First-principles data

hexagonal Br3CdCs, oxygen substituting for bromine (OBr) / r2SCAN+rVV10 with HSE06 band edges / trap level Et − Ev (1+/0): 1.46 eV / donor ionization energy (1+/0): 2.66 eV / acceptor ionization energy (0/1−): 1.92 eV / trap depth Ec − Et (0/1−): 2.20 eV